Calculated properties

formula	space group	case	method	remark	result
full-Heusler MnPd2Ge	-	-	r²SCAN	-	relative change in magnetic moment per unit volumetric strain, (dM/M)/(dV/V) 0.33; K 149 GPa
NiSrSiN	P4/nmm	carbon-on-nitrogen substitution, substituted fraction x = 1/8	PBEsol	-	ΔE_sub 3.25 eV
RhYSi	Pnma	-	r²SCAN	-	bulk elastic modulus 131 GPa
InAu2Ba2	Cmmm	-	r²SCAN	-	ρ × λ (worst axis) 20.9 ×10⁻¹⁶ Ω m²
Os3PuB2	P6/mmm	-	r²SCAN	-	shortest Os–B bond length 2.19 angstrom; d_NN(Pu–Pu) 2.97 angstrom
ZnCa2O3	Cmc2_1	iron-on-zinc substitution, at the allowed chemical potentials that minimize its formation energy	r²SCAN with HSE06 band edges	further charges may be stable	defect formation energy at the valence band maximum (q = +2) -3.22 eV; defect formation energy at the valence band maximum (q = +1) -2.62 eV; defect formation energy at the valence band maximum (q = 0) 0.47 eV
NpScPmO6	P-31c	-	r²SCAN	-	V/N 14.4 Å³/atom
In4Mn	Im-3m	-	PBEsol+DMFT at 600 K with a fixed double counting	-	smaller of the magnetic-ion shares of the valence and conduction band edge states in DMFT, taken as 0 when no gap exists or a wide band sets it 0.00 %
tin diselenide	I-42d	-	PBEsol	doubtful: it relaxed to a cell whose proportions differ from the given one's by over 8%; without LO-TO splitting	highest optical phonon frequency at Γ 238 cm-1
Ag5Pt	P-62m	-	r²SCAN	-	elastic tensor component C11 176 GPa; elastic tensor component C12 107 GPa; elastic tensor component C13 86.2 GPa; elastic tensor component C33 202 GPa; elastic tensor component C44 28.7 GPa
Bi3(TeO6)(BO3)	P63	-	r²SCAN	signs depend on the cell's orientation	Pockels tensor component r33 5.96 pm/V; Pockels tensor component r13 3.41 pm/V; Pockels tensor component r51 2.10 pm/V; Pockels tensor component r41 -0.84 pm/V
AgKSe	P4/nmm	free holes	HSE06+SOC	-	thermopower S with 1e+18 carriers/cm³ at 300 K 533 uV/K; thermopower S with 1e+19 carriers/cm³ at 300 K 336 uV/K; thermopower S with 1e+20 carriers/cm³ at 300 K 152 uV/K; thermopower S with 1e+21 carriers/cm³ at 300 K 61 uV/K
Ti(0001)/ZnWO4(010) interface	-	-	r²SCAN+rVV10 with HSE06 band edges	-	n-SBH 0.61 eV
AcSrON	P4/mmm	-	HSE06	-	computed energy gap 0.95 eV
AgHf2Sc	Pmma	-	r²SCAN	-	principal component of the electric field gradient at the scandium site -2.31 ×10²¹ V/m²; EFG asymmetry parameter η at the Sc site 0.48; unsigned quadrupole coupling constant (QCC) of Sc 12.3 MHz; highest zero-field quadrupole resonance frequency of the Sc nuclei 2.57 MHz; principal component of the electric field gradient at the silver site -1.06 ×10²¹ V/m²; EFG asymmetry parameter η at the Ag site 0.55
MoRhGaO6	P4_2nm	-	r²SCAN	-	computed smallest direct gap 0.41 eV